DFT results

Crystal & Symmetry & Theory & Result \\
\hline
MgCu8Ga3 & #156 & r2SCAN meta-GGA & energy above hull 118 meV/atom; cohesive energy 3.47 eV/atom; states at Fermi level 0.26 per eV per atom; unenhanced Sommerfeld coefficient 7.2 mJ/(mol K²); density 7.78 g/cm³ \\
CaPd6As4 & #187 & r2SCAN meta-GGA & energy above hull 31 meV/atom; cohesive energy 4.03 eV/atom; states at Fermi level 0.53 per eV per atom; unenhanced Sommerfeld coefficient 13.6 mJ/(mol K²); density 8.74 g/cm³ \\
Sr6Rh2Sn & #71 & r2SCAN meta-GGA & energy above hull 39 meV/atom; cohesive energy 3.12 eV/atom; states at Fermi level 0.32 per eV per atom; unenhanced Sommerfeld coefficient 6.75 mJ/(mol K²); density 4.64 g/cm³; formation energy with spin-orbit coupling -0.347 eV/atom \\
Ti2NiAl & I4/mmm & r2SCAN meta-GGA & energy above hull 24 meV/atom; cohesive energy 4.85 eV/atom; states at Fermi level 0.73 per eV per atom; unenhanced Sommerfeld coefficient 6.92 mJ/(mol K²); density 5.17 g/cm³ \\
MgAu2Zn3 & Immm & r2SCAN meta-GGA & energy above hull 45 meV/atom; cohesive energy 2.44 eV/atom; states at Fermi level 0.29 per eV per atom; unenhanced Sommerfeld coefficient 4.08 mJ/(mol K²); density 10.07 g/cm³; formation energy with spin-orbit coupling -0.294 eV/atom \\
Li2MgIrO4 & #10 & r2SCAN meta-GGA & energy above hull 37 meV/atom; cohesive energy 4.79 eV/atom; states at Fermi level 0.34 per eV per atom; unenhanced Sommerfeld coefficient 6.48 mJ/(mol K²); density 6.58 g/cm³; formation energy with spin-orbit coupling -1.893 eV/atom \\
Ba3Fe2HfO9 & P-3m1 & r²SCAN+U & energy above hull 46 meV/atom; states at Fermi level 0.09 per eV per atom; unenhanced Sommerfeld coefficient 3.3 mJ/(mol K²); density 7.16 g/cm³; formation energy with spin-orbit coupling -2.672 eV/atom \\
Mg3Cu2 & #148 & r2SCAN meta-GGA & energy above hull 93 meV/atom; cohesive energy 2.59 eV/atom; states at Fermi level 0.33 per eV per atom; unenhanced Sommerfeld coefficient 3.90 mJ/(mol K²); density 3.81 g/cm³ \\
V2Pd8Cu & #12 & r2SCAN meta-GGA & energy above hull 31 meV/atom; cohesive energy 4.39 eV/atom; states at Fermi level 0.75 per eV per atom; unenhanced Sommerfeld coefficient 19.4 mJ/(mol K²); density 10.64 g/cm³ \\
Nb2V2W & #63 & r2SCAN meta-GGA & energy above hull 83 meV/atom; cohesive energy 6.03 eV/atom; states at Fermi level 0.99 per eV per atom; unenhanced Sommerfeld coefficient 11.65 mJ/(mol K²); density 9.95 g/cm³; formation energy with spin-orbit coupling 0.010 eV/atom \\
Sc5Cu2Ga5 & #12 & r2SCAN meta-GGA & energy above hull 32 meV/atom; cohesive energy 4.10 eV/atom; states at Fermi level 0.42 per eV per atom; unenhanced Sommerfeld coefficient 12.0 mJ/(mol K²); density 5.45 g/cm³ \\
MgIrGe & #62 & r2SCAN meta-GGA & energy above hull 0.0 meV/atom; cohesive energy 4.77 eV/atom; states at Fermi level 0.36 per eV per atom; unenhanced Sommerfeld coefficient 2.52 mJ/(mol K²); density 9.80 g/cm³; formation energy with spin-orbit coupling -0.518 eV/atom \\
PdAgAu & I4mm & r2SCAN meta-GGA & energy above hull 22 meV/atom; cohesive energy 3.56 eV/atom; states at Fermi level 0.36 per eV per atom; unenhanced Sommerfeld coefficient 2.58 mJ/(mol K²); density 13.81 g/cm³; formation energy with spin-orbit coupling -0.099 eV/atom \\
Sc5Ni2Ge & #140 & r2SCAN meta-GGA & energy above hull 34 meV/atom; cohesive energy 4.68 eV/atom; states at Fermi level 0.96 per eV per atom; unenhanced Sommerfeld coefficient 18.08 mJ/(mol K²); density 4.60 g/cm³ \\
SrMgZn2Ga & #44 & r2SCAN meta-GGA & energy above hull 35 meV/atom; cohesive energy 2.15 eV/atom; states at Fermi level 0.51 per eV per atom; unenhanced Sommerfeld coefficient 6.00 mJ/(mol K²); density 4.74 g/cm³ \\
Hf5Mn4Fe & #123 & r2SCAN meta-GGA & energy above hull 125 meV/atom; cohesive energy 4.97 eV/atom; states at Fermi level 0.86 per eV per atom; unenhanced Sommerfeld coefficient 20.3 mJ/(mol K²); density 11.5 g/cm³; formation energy with spin-orbit coupling -0.039 eV/atom \\
BaYGa & P4/nmm & r2SCAN meta-GGA & energy above hull 51 meV/atom; cohesive energy 3.46 eV/atom; states at Fermi level 0.21 per eV per atom; unenhanced Sommerfeld coefficient 1.47 mJ/(mol K²); density 4.72 g/cm³ \\
YSc11 & P6/mmm & r2SCAN meta-GGA & energy above hull 65 meV/atom; cohesive energy 3.97 eV/atom; states at Fermi level 1.04 per eV per atom; unenhanced Sommerfeld coefficient 29.4 mJ/(mol K²); density 3.12 g/cm³ \\
BaYIn & #129 & r2SCAN meta-GGA & energy above hull 50 meV/atom; cohesive energy 3.29 eV/atom; states at Fermi level 0.55 per eV per atom; unenhanced Sommerfeld coefficient 3.93 mJ/(mol K²); density 5.00 g/cm³ \\
Ti5SnN & Immm & r2SCAN meta-GGA & energy above hull 107 meV/atom; cohesive energy 5.21 eV/atom; states at Fermi level 0.51 per eV per atom; unenhanced Sommerfeld coefficient 8.40 mJ/(mol K²); density 5.75 g/cm³; formation energy with spin-orbit coupling -0.714 eV/atom \\
Cu2InGeTe4 & #121 & r²SCAN+rVV10 & energy above hull 75 meV/atom; cohesive energy 3.27 eV/atom; states at Fermi level 0.48 per eV per atom; unenhanced Sommerfeld coefficient 8.96 mJ/(mol K²); density 5.84 g/cm³; formation energy with spin-orbit coupling -0.136 eV/atom \\
ScTiCo & P4/nmm & r2SCAN meta-GGA & energy above hull 140 meV/atom; cohesive energy 4.61 eV/atom; states at Fermi level 1.39 per eV per atom; unenhanced Sommerfeld coefficient 9.87 mJ/(mol K²); density 4.94 g/cm³ \\
WCrIr6 & #187 & r2SCAN meta-GGA & energy above hull 18 meV/atom; cohesive energy 7.06 eV/atom; states at Fermi level 0.61 per eV per atom; unenhanced Sommerfeld coefficient 11.44 mJ/(mol K²); density 20.4 g/cm³; formation energy with spin-orbit coupling -0.285 eV/atom \\
BaCa5Mg2 & Immm & r2SCAN meta-GGA & energy above hull 67 meV/atom; cohesive energy 1.97 eV/atom; states at Fermi level 0.97 per eV per atom; unenhanced Sommerfeld coefficient 18.32 mJ/(mol K²); density 1.96 g/cm³ \\